DFT results

LiBaFeF6 (P-31c); r²SCAN (remark: another spin order may be lower); total spin moment per formula unit: 5.00 μB
Co2Ag3Ir3 (Amm2); HSE03 (remark: another spin order may be lower); total magnetic moment: 7.53 μB per formula unit
Sr6Y3Cu8FeO22 (P2/m); r²SCAN+U (remark: the magnetic order is undecided); total magnetic moment: 5.00 μB per formula unit
Co6RuPtC2 (P4/mmm); GGA-PBEsol (remark: doubtful; another spin order may be lower); total magnetic moment: 7.05 μB per formula unit
Li2CaI4 (C2/m); r²SCAN; total spin moment: 0.00 μB/formula unit
NbAuGe (Pnma); r²SCAN; net moment: 0.00 μB/formula unit
MoCo8 (I4/mmm); r²SCAN; total magnetic moment per formula unit: 13.19 μB
GaNbO3 (C2/m); HSE; total magnetic moment: 0.00 μB per formula unit
RbKI2O4F4 (P21); r²SCAN+rVV10; net moment: 0.00 μB/formula unit
Li2CoTi3O8 (R-3m); r²SCAN; total magnetic moment per formula unit: 0.00 μB
PbSc2Br4Cl4 (C2/m); rev-vdW-DF2; total magnetic moment: 0.00 μB per formula unit
NiPt (R-3m); GGA-PBE; magnetic moment: 0.99 μB/formula unit
FePd5Cu2 (Fmm2); r²SCAN; magnetic moment: 4.42 μB/formula unit
Bi7Mg5SiB15O40 (P1); HSE; total magnetic moment: 0.00 μB/formula unit
LiCa2FeN2 (I-42m); r²SCAN; total spin moment: 0.00 μB/formula unit
Ca7Ce8Re8AgH48 (F-43m); r²SCAN (remark: the magnetic order is undecided); magnetic moment: 7.00 μB per formula unit
ErPt5 (P6/mmm); PBEsol+SOC (remark: other calculations of this phase find no net moment); magnetic moment per formula unit: 2.43 μB
La3CO2 (Immm); r²SCAN; total spin moment: 0.00 μB per formula unit
NaCl-type chromium monocarbide; WC (remark: other calculations of this phase find no net moment); net magnetic moment per f.u.: 0.64 μB
Na3Cu3O2S (R-3m); r²SCAN; net magnetic moment per f.u.: 0.00 μB
C14 ScMn2; r²SCAN+D3; net moment per formula unit: 0.07 μB
BaBeH2F2 (Pnma); r²SCAN; magnetic moment per formula unit: 0.00 μB
TiAlBr6 (R-3); GGA-PBEsol (remark: another spin order may be lower); magnetic moment: 1.00 μB/formula unit
C14 Laves phase TiFe2 (P63/mmc); r²SCAN (remark: doubtful); magnetic moment: 3.03 μB/formula unit
V12MnGa3 (Pmmm); r²SCAN; total magnetic moment: 3.31 μB per formula unit
rubidium fluoroborate (RbBF4) (I-4); r²SCAN; total spin moment: 0.00 μB/formula unit
Li2Mn3F8 (R-3m); r²SCAN+U (remark: the magnetic order is undecided); magnetic moment per formula unit: 15.00 μB
Zr4CN3 (R-3m); GGA-PBEsol; net magnetic moment per f.u.: 0.00 μB
K3Zn2GaSb3 (P31m); r²SCAN+rVV10; net magnetic moment: 0.00 μB per formula unit
MgAs2O6 (P-31m); r²SCAN; total spin moment: 0.00 μB per formula unit
MnPt4Cu3 (Pmmm); r²SCAN (remark: another spin order may be lower); magnetic moment: 4.50 μB/formula unit
LuMn2Sn2 (I4/mmm); rev-vdW-DF2 (remark: not the ground state); net magnetic moment per f.u.: 0.00 μB